Computed values

| Crystal | Symmetry | System | Method | Remark | Result |
|---|---|---|---|---|---|
| CuAu-ordered InAlAs2 | P-4m2 | interstitial As | DFT-HSE06 | further charges may be stable | (1+/3+) thermodynamic transition level above the valence band edge 0.06 eV; (1+/3+) thermodynamic transition level below the conduction band edge 1.47 eV; (0/1+) thermodynamic transition level above the valence band edge 0.88 eV; (0/1+) thermodynamic transition level below the conduction band edge 0.65 eV; (1-/0) thermodynamic transition level above the valence band edge 0.96 eV; (1-/0) thermodynamic transition level below the conduction band edge 0.57 eV |
| MgGeN2 | I-42d | interstitial Ge | r²SCAN with HSE06 band edges | further charges may be stable | (1+/2+) thermodynamic transition level above the valence band edge 2.69 eV; (1+/2+) thermodynamic transition level below the conduction band edge 1.27 eV |
| rock-salt strontium sulfide | Fm-3m, cubic | nitrogen on the sulfur site | r²SCAN+rVV10 with HSE06 band edges | - | (1+/2+) thermodynamic transition level above the valence band edge 0.61 eV; (1+/2+) thermodynamic transition level below the conduction band edge 2.84 eV; (0/1+) thermodynamic transition level above the valence band edge 0.73 eV; (0/1+) thermodynamic transition level below the conduction band edge 2.72 eV; (1-/0) thermodynamic transition level above the valence band edge 1.84 eV; (1-/0) thermodynamic transition level below the conduction band edge 1.61 eV |
| RbBaScSi3O9 | P2_1/c, monoclinic | magnesium on the scandium site | DFT-HSE06 | further charges may be stable | (0/1+) thermodynamic transition level above the valence band edge 0.91 eV; (0/1+) thermodynamic transition level below the conduction band edge 5.59 eV; (1-/0) thermodynamic transition level above the valence band edge 1.09 eV; (1-/0) thermodynamic transition level below the conduction band edge 5.42 eV |
| amorphous gallium-oxygen (40 at.% Ga and 60 at.% O) | - | zirconium on the gallium site, site-averaged | DFT-r2SCAN | the same calculation in HSE06 failed its lab check; a learned potential made the glass; only 2 of 6 sites gave a value | (1-/1+) thermodynamic transition level above the valence band edge 3.20 eV |
| CuGaTeSe | Cc, monoclinic | silicon on the gallium site | DFT-HSE06 | further charges may be stable | (1-/1+) thermodynamic transition level above the valence band edge 1.25 eV; (1-/1+) thermodynamic transition level below the conduction band edge 0.11 eV |
| Sr3W2O9 | C2/c, monoclinic | terbium on the strontium site, at (0, 0.24, 0.25) on a 4e lattice site | r²SCAN with HSE06 band edges | further charges may be stable; 4f levels left out | (0/1+) thermodynamic transition level above the valence band edge 3.57 eV; (0/1+) thermodynamic transition level below the conduction band edge 0.73 eV |
| zircon-type BVO | - | vacant oxygen site | r²SCAN with HSE06 band edges | further charges may be stable | (1+/2+) thermodynamic transition level above the valence band edge 2.69 eV; (1+/2+) thermodynamic transition level below the conduction band edge 1.06 eV; (0/1+) thermodynamic transition level above the valence band edge 3.11 eV; (0/1+) thermodynamic transition level below the conduction band edge 0.63 eV |
| half-Heusler NbRuSb | F-43m, cubic | germanium on the antimony site | r²SCAN with HSE06 band edges | - | (1-/0) thermodynamic transition level above the valence band edge 0.01 eV; (1-/0) thermodynamic transition level below the conduction band edge 1.01 eV |
| strontium lanthanum gallate | I4mm, tetragonal | vacant strontium site | DD-RSH-CAM | - | (2-/1-) thermodynamic transition level above the valence band edge 2.38 eV; (2-/1-) thermodynamic transition level below the conduction band edge 3.54 eV |
| ordered ZnSiAs1.5P0.5 | C2, monoclinic | cobalt on the zinc site | DFT-HSE06 | - | (1-/0) thermodynamic transition level above the valence band edge 1.31 eV; (1-/0) thermodynamic transition level below the conduction band edge 0.48 eV |
| ordered Ga0.875Al0.125Sb | F-43m, cubic | gallium self-interstitial | DFT-HSE06 | further charges may be stable | (0/1+) thermodynamic transition level above the valence band edge 0.93 eV; (0/1+) thermodynamic transition level below the conduction band edge 0.00 eV |
| HgZn2Se3 | Cc, monoclinic | nitrogen on the selenium site, Wyck. 4a, frac. coords. 0.14 0.26 0.87 | r²SCAN+rVV10 with HSE06 band edges | - | (1-/0) thermodynamic transition level above the valence band edge 0.04 eV; (1-/0) thermodynamic transition level below the conduction band edge 1.40 eV |
| InAlTe3 | Cc, monoclinic | hydrogen interstitial defect | DD-RSH-CAM | - | (1-/1+) thermodynamic transition level above the valence band edge 0.97 eV; (1-/1+) thermodynamic transition level below the conduction band edge 0.86 eV |
| Zn4P6N12S | I-43m, cubic | nitrogen self-interstitial | DFT-HSE06 | - | (0/1+) thermodynamic transition level above the valence band edge 1.75 eV; (0/1+) thermodynamic transition level below the conduction band edge 4.07 eV; (1-/0) thermodynamic transition level above the valence band edge 3.12 eV; (1-/0) thermodynamic transition level below the conduction band edge 2.70 eV; (3-/1-) thermodynamic transition level above the valence band edge 5.19 eV; (3-/1-) thermodynamic transition level below the conduction band edge 0.63 eV |
| Hf3ZrO8 | I-42m | Co on Hf's site, site 4d at 0 0.5 0.25 | r²SCAN with HSE06 band edges | further charges may be stable | (2+/3+) thermodynamic transition level above the valence band edge 1.17 eV; (2+/3+) thermodynamic transition level below the conduction band edge 4.98 eV; (0/2+) thermodynamic transition level above the valence band edge 1.43 eV; (0/2+) thermodynamic transition level below the conduction band edge 4.73 eV; (1-/0) thermodynamic transition level above the valence band edge 1.54 eV; (1-/0) thermodynamic transition level below the conduction band edge 4.62 eV |